Simulation summary

Formula & Symmetry & Functional & Result \\
\hline
LiSrSi$_2$ & Pnma & DFT-r2SCAN & cell volume V 356.5 Å³; number of atoms in the cell 16 \\
ScSbTe$_3$ & P2/m & DFT (LDA) & cell volume V 295.7 Å³; number of formula units Z 2 \\
AgSbTe2 & R-3m & DFT-PBEsol & cell volume V (hexagonal axes, Z = 3) 323.4 Å³; volume per atom 26.95 Å³ \\
ordered Sn$_{0.25}$Ge$_{0.75}$O$_2$ & R$\bar{3}$ & PET-OMat-S (machine-learned potential) & cell volume V (hexagonal axes) 347.3 Å³; number of atoms in the cell 36 \\